At the r²SCAN+rVV10 level, Cu2MgSiTe4 (space group I-42m, tetragonal) shows an average electron effective mass of 0.39 m_0.

According to r²SCAN+rVV10, C26H28O2S4 (space group P-1, triclinic) has an average electron effective mass of 1.20 m_0.

According to r²SCAN+rVV10, KBaTaS4 (space group P21/m) has an average electron effective mass of 1.30 m_0.

According to PBEsol, GaO4Ta (space group Cmmm, orthorhombic) has an average electron effective mass of 0.60 m_0.

At the vdW-DF3-opt2 level, F2Li2O6SeTe (space group Cm, monoclinic) shows an average electron effective mass of 0.83 m_0.

According to r²SCAN, YCd4O(BO3)3 (space group Cm) has an average electron effective mass of 0.41 m_0.

According to r²SCAN+rVV10, C4H12Si (space group Pnma, orthorhombic) has an average electron effective mass of 0.60 m_0.

According to r²SCAN+rVV10, ordered Rb1.5K0.5S (space group P-4m2, tetragonal) has an average electron effective mass of 0.37 m_0.

At the LDA level, InAl4P4Sb (space group R3m) (remark: doubtful: the gap is so narrow that the bands may be inverted) shows an average electron effective mass of 0.34 m_0.

At the r²SCAN+U level, O12P4V (space group C2/m, monoclinic) shows an average electron effective mass of 43.00 m_0.

According to r²SCAN+rVV10, AsCsCuNa (space group P21/m, monoclinic) has an average electron effective mass of 0.26 m_0.

According to r²SCAN+U+rVV10, K2WCl6 (space group C2/m) has an average electron effective mass of 5.30 m_0.

According to LMBJ, ordered Cd0.5Mg0.5S0.75Se0.25 (space group Pmm2, orthorhombic) has an average electron effective mass of 0.28 m_0.

At the r²SCAN+D3(BJ) level, Bi4Ge3O12 (space group I4/mmm) shows an average electron effective mass of 0.44 m_0.

At the r²SCAN+U+rVV10 level, Cl5CsK2Mn (space group I4/mcm, tetragonal) shows an average electron effective mass of 41.00 m_0.

At the r²SCAN level, YSi3N5 (space group P212121) shows an average electron effective mass of 3.00 m_0.

At the PBEsol level, NO2SrTa (space group I4cm, tetragonal) shows an average electron effective mass of 0.52 m_0.

According to r²SCAN+rVV10, CsKIn2Cl4 (space group P2/m) has an average electron effective mass of 0.54 m_0.

According to r²SCAN+rVV10, C18H6Ca3O12 (space group R-3, rhombohedral) has an average electron effective mass of 9.30 m_0.

According to r²SCAN, Li7NpS6 (space group R3, rhombohedral) has an average electron effective mass of 5.80 m_0.

At the r²SCAN level, O3TiZn (space group P-1, triclinic) shows an average electron effective mass of 3.90 m_0.

According to r²SCAN+rVV10, S4TaTl (space group C2/c, monoclinic) has an average electron effective mass of 1.40 m_0.

According to r²SCAN, Tl2SrPu3O12 (space group C2/m) has an average electron effective mass of 9.70 m_0.

At the r²SCAN+rVV10 level, K2CeNp2S6 (space group C2/m) shows an average electron effective mass of 1.70 m_0.